Calculated properties

According to r²SCAN+rVV10, Hf2Ti3VN6 (P-3m1) has a unit cell volume (Z = 1) of 120.2 Å³.
At the RPBE level, marcasite-type RuP2 (Pnnm) shows a conventional cell volume of 89.27 Å³, a number of formula units Z of 2 and a volume per atom of 14.88 Å³.
According to DFT-r2SCAN, Co5Mo3 (P4/mmm) has a unit cell volume of 100.8 Å³ and a number of formula units Z of 1.
At the DFT-r2SCAN level, tetragonal TiSnO3 shows a unit cell volume (5 atoms) of 66.30 Å³ and a volume per atom of 13.26 Å³.
At the PET-OMAD-S (machine-learned potential) level, sulvanite-type Cu3TaTe4 shows a unit cell volume of 202.0 Å³ and a number of atoms in the cell of 8.
At the PET-OMat-S (machine-learned potential) level, CoFe (Imma) shows a unit-cell volume of 91.35 Å³ and a number of atoms in the cell of 8.
At the r²SCAN+U level, Ni2MnGeO6 (P6_3/mcm) shows a cell volume of 211.0 Å³, a number of atoms in the cell of 20 and a volume per atom of 10.55 Å³.
At the DFT-r2SCAN level, Pb4CdS4Te (I4/m) shows a cell volume of 543.3 Å³, a number of formula units Z of 2 and a volume per atom of 27.16 Å³.
According to DFT-r2SCAN, NaPd2Ge2 (I4/mmm) has a unit cell volume (10 atoms) of 184.7 Å³.
At the DFT-r2SCAN level, Zn2HfSnO6 (R3) shows a volume of the conventional unit cell (hexagonal axes) of 344.2 Å³, a number of atoms in the cell of 30 and a volume per atom of 11.47 Å³.
At the r²SCAN+rVV10 level, Ti5N2 (C2/c) shows a cell volume (Z = 4) of 365.1 Å³.
According to PET-OMat-S (machine-learned potential), CoNi2Pd4Sb (P4/mmm) has a cell volume of 114.7 Å³, a number of formula units Z of 1 and a volume per atom of 14.34 Å³.
According to GFN1-xTB (tight binding), Si3Ge (Cc) has a conventional cell volume of 332.2 Å³, a number of formula units Z of 4 and a volume per atom of 20.76 Å³.
At the DFT-PBEsol level, Sc3MgAl (Cmcm) shows a cell volume (20 atoms) of 423.0 Å³.
At the SOGGA11 level, Sc2HfPt3 (Immm) shows a cell volume V (Z = 2) of 227.7 Å³.
According to DFT-r2SCAN, Y4Rh4Ge3 (C2/c) has a volume of the unit cell (44 atoms) of 847.4 Å³.
According to GFN1-xTB (tight binding), In4GaAlN6 (P3m1) has a conventional cell volume of 188.0 Å³ and a number of atoms in the cell of 12.
According to DFT-PBEsol, rock-salt LaP (Fm-3m) has a cell volume V of 213.2 Å³ and a number of atoms in the cell of 8.
At the PET-OMat-S (machine-learned potential) level, Ti4Ir2Si3Ge (Imma) shows a cell volume of 600.9 Å³ and a number of formula units Z of 4.
According to BLYP, SrPt2Hg3 (P6/mmm) has a unit cell volume of 153.1 Å³ and a number of formula units Z of 1.
According to rVV10, alpha-ZrNI (Pmmn) has a unit-cell volume (Z = 2) of 147.8 Å³.
At the PET-MAD-S 1.6 (machine-learned potential) level, BaAu3Si (I4mm) shows a cell volume V of 227.5 Å³, a number of atoms in the cell of 10 and a volume per atom of 22.75 Å³.
At the r²SCAN+rVV10 level, Hf3O5(O2) (P2_1/m) shows a unit cell volume (20 atoms) of 224.2 Å³.
According to MACE-MPA-0 (machine-learned potential), VFe4Pd (F-43m) has a unit cell volume (24 atoms) of 305.7 Å³.
According to DFT-PBEsol, Ti2CuAl (Pmmm) has a unit cell volume of 58.97 Å³ and a number of atoms in the cell of 4.
At the DFT-PBEsol level, Si2GeO6 (C222) shows a conventional cell volume (18 atoms) of 263.5 Å³.
According to DFT-HSE06, PbClBr (P4/nmm) has a unit cell volume of 186.5 Å³ and a number of formula units Z of 2.
According to DFT-r2SCAN, NaEuTi2O6 (Pmc2_1) has a cell volume V of 224.6 Å³ and a number of atoms in the cell of 20.
At the DFT-HSE06 level, NiAs-type MgTe shows a conventional cell volume (4 atoms) of 104.4 Å³.
According to DFT-PBE, PbAs2S4 (Pnma) has a volume of the unit cell of 659.3 Å³ and a number of atoms in the cell of 28.
At the r²SCAN+rVV10 level, PtP2 (C2/c) shows a unit cell volume of 200.6 Å³ and a number of atoms in the cell of 12.
According to SCAN, LaTlSe2 (P63/mmc) has a unit cell volume (Z = 2) of 257.7 Å³ and a volume per atom of 32.22 Å³.